First-principles data

| crystal | symmetry | case | theory | remark | result |
|---|---|---|---|---|---|
| Ca3MgO4 | P4/mmm | - | r2SCAN+SOC | - | spin-orbit-induced spin splitting in the valence band 0.00 meV; linear-in-k valence-band spin-splitting parameter 0.00 eV Å; CB spin splitting 0.00 meV; conduction-band spin-splitting coefficient α 0.00 eV Å |
| alpha-O | - | - | HSE03 | - | calculated electronic band gap 3.8 eV |
| Ir3Ti/a-ZrO2 gate stack | - | - | r2SCAN with HSE06 band edges | a learned potential made the glass; doubtful | φ_Bp 3.29 eV |
| KNa2ZnF5 | Immm | - | DFT-r2SCAN | - | K 3p orbital occupancy per atom 6.0; occupied K 3p band center relative to the valence band maximum -11.14 eV; Zn 3d orbital occupancy per atom 10; occupied Zn 3d band center relative to the valence band maximum -3.05 eV; F 2p orbital occupancy per atom 5.8; occupied F 2p band center relative to the valence band maximum -2.37 eV |
| β-MnB4O7 | - | - | r2SCAN+U | - | total magnetic moment per atom 0.0 μB per atom |
| Er2CdGe2 | P4/mbm | - | DFT-r2SCAN | - | L* 75; CIELAB red-green coordinate a* -1; CIE 1976 b* coordinate -1; CIELAB chroma C* 2 |
| LuCuO2 | R-3m | - | r2SCAN shifted to the HSE06 gap | - | zero-frequency electronic refractive index 2.10; ε_∞ 4.40; refractive index at a wavelength of 589 nm 2.18; Δn(λ → ∞) 0.152; birefringence at a wavelength of 589 nm 0.192; Abbe number 18 |
| SrMoO4 (112) on a CdAs2 (100) substrate | - | - | r2SCAN+rVV10 | - | work of separation per unit area 0.599 J m⁻²; smallest cross-interface atomic separation 2.20 Å; interface dipole barrier -0.255 eV |
| Cu2GeTeSe2 | Imm2 | - | DFT-r2SCAN | - | ratio of bulk to shear moduli (K/G) 2.18; speed of sound (longitudinal) 4.19 km s⁻¹; transverse acoustic velocity 2.23 km s⁻¹; average elastic wave velocity v_m 2.50 km s⁻¹; Debye temp. 261 K; κ_ph,min 0.59 W m-1 K-1 |
| TiCoPtCu | Pmmm | - | r2SCAN+SOC | - | local orbital moment on Ti for spin quantisation along the a axis -0.001 Bohr magnetons |
| RuAu6Al | P4/mmm | - | TASK | - | total magnetic moment per atom 0.0 μB per atom |
| Mg4FeRh5 | P4/mmm | - | DFT-r2SCAN | - | Im ε_inter at ħω = 3 eV 12; Im ε_inter at ħω = 5 eV 5.5 |
| crystalline Nb3MoC4/a-HfO2 gate stack, with 4.5 interfacial O atoms per nm² | - | - | DFT-r2SCAN | a learned potential made the glass; this method failed its lab check | effective work function (EWF) 4.137 eV |
| RuSn4 | I4/mmm | - | DFT-r2SCAN | - | formation energy 0.0 eV/atom |
| rock-salt InAs | Fm-3m | - | r2SCAN+D3(BJ) | - | density of electronic states g(E) within roughly 0.2 eV on either side of the Fermi level 0.529 states/eV per atom; ⟨v_F⟩ 8.053 10⁵ m/s |
| ordered Ga1.5Al0.5O3 | R-3 | at 600 K | DFT-r2SCAN | - | phonon thermal conductivity 6.0 W m-1 K-1; κ_L (isotopically pure) 6.0 W m-1 K-1; polycrystalline lattice thermal conductivity (100 nm grain size) 4.4 W m-1 K-1; lattice thermal diffusivity 1.5 mm²/s; isochoric volumetric heat capacity 4.03 MJ/(m³ K); heat-capacity-weighted anharmonic linewidth (% of frequency) 3.7 |
| V15Fe | Cmmm | at 16 GPa | DFT-r2SCAN | - | V/N 12 Å³/atom |
| C9H6Cl3NO | P21/c | - | r2SCAN+rVV10 | - | average volume of carbon atoms by Bader partitioning 9.0 Å³; average volume of hydrogen atoms by Bader partitioning 6.2 Å³; average volume of oxygen atoms by Bader partitioning 16.9 Å³; average volume of nitrogen atoms by Bader partitioning 11.2 Å³; average volume of chlorine atoms by Bader partitioning 31.2 Å³ |
| UV2Al20 | Fd-3m | - | DFT-r2SCAN | - | modulus of the U atomic spin moment with SO coupling 2.02 Bohr magnetons |
| Sc3Mg3Rh2 | P-62m | - | DFT-r2SCAN | - | bare plasma frequency ω_pl 3.39 eV; rms band velocity at the Fermi level 3.47 ×10⁵ m/s; ρ·λ 16.9 ×10⁻¹⁶ Ω m²; min. plasma freq. 3.15 eV; max. plasma freq. 3.50 eV; resistivity scaling figure of merit ρλ for the best axis 14.7 ×10⁻¹⁶ Ω m² |
| TaIrGa | P-62m | - | PBEsol+SOC | - | median phonon energy weighted by contribution to the resistivity at 77 K 14 meV |
| BaSc2(P2O7)2 | P-1 | - | DFT-r2SCAN | - | dimensionless Fröhlich coupling strength for electrons 11.2; Fröhlich polaron coupling constant for holes 11.8; effective LO phonon energy ħω_LO 56 meV |
| ordered RbBa0.5Sr0.5Br3 | P21/c | - | r2SCAN+rVV10 | - | Rb 4p orbital occupancy per atom 6.0; occupied Rb 4p band center relative to the valence band maximum -8.75 eV; Ba 5p orbital occupancy per atom 6.0; occupied Ba 5p band center relative to the valence band maximum -10.73 eV; Br 4p orbital occupancy per atom 5.8; occupied Br 4p band center relative to the valence band maximum -0.64 eV |
| Ba4PuS6 | R-3c | - | r2SCAN+rVV10 | - | electric field gradient V_zz at S 0.72 ×10²¹ V/m²; asymmetry parameter η of the S EFG tensor 0.88; magnitude of the S quadrupole coupling constant 1.21 MHz; highest S NQR frequency 0.681 MHz |